Calculated properties

compound & space group & functional & result \\
\hline
Cu$_2$InAlS$_3$Se & P1, No. 1 & PBEsol0+SOC & unit cell volume 161.0 Å³; number of formula units Z 1; volume per atom 20.13 Å³ \\
Mg$_3$Zn$_5$O$_8$ & P3m1, No. 156 & rigid-ion Morse (force field) & unit cell volume 188.6 Å³; number of formula units Z 1 \\
La$_2$PtTe & R3m, No. 160 & r2SCAN+rVV10 & unit cell volume (hexagonal axes) 373.8 Å³; number of formula units Z 3; volume per atom 31.15 Å³ \\
NbNiCo$_4$ & F$\bar{4}$3m, No. 216 & PET-OMat-S (machine-learned potential) & unit cell volume 288.8 Å³; number of formula units Z 4; volume per atom 12.03 Å³ \\
MgO$_2$ & P4$_2$/mnm, No. 136 & PET-OMat-S (machine-learned potential) & unit cell volume (Z = 2) 73.12 Å³ \\
U$_2$NBiS$_2$ & P$\bar{4}$m2, No. 115 & DFT (r2SCAN) & unit cell volume 126.1 Å³; number of formula units Z 1 \\
CrV2Te6 & C2/m & r2SCAN+rVV10 & unit cell volume 468.4 Å³; number of formula units Z 2 \\
CaSn2 & P21/m & r2SCAN+SOC & unit cell volume 166.6 Å³; number of formula units Z 2 \\